{"compound": "tetragonal La2Pd4InP3", "space_group": "P-4m2, tetragonal", "method": "r2SCAN", "Im ε_inter at ħω = 0.5 eV": 78, "Im ε_inter at ħω = 0.75 eV": 35, "Im ε_inter at ħω = 1 eV": 23, "Im ε_inter at ħω = 1.25 eV": 16, "Im ε_inter at ħω = 1.5 eV": 12, "Im ε_inter at ħω = 2 eV": 14}
{"compound": "KLaMnWO6", "space_group": "P21", "method": "r2SCAN+U", "tungsten electric field gradient (Vzz) [×10²¹ V/m²]": 3.50, "EFG asymmetry (W)": 0.34}
{"compound": "trigonal Bi4CuTe7", "space_group": "P-3m1, trigonal", "method": "r2SCAN+rVV10", "mean interband ε″ (800–2500 nm)": 14}
{"compound": "AlAs(110) (F-43m)/CuInSe2(110) (I-42d)", "method": "HSE06", "remark": "this method missed its lab check", "conduction band offset (AlAs relative to CuInSe2) [eV]": 0.98}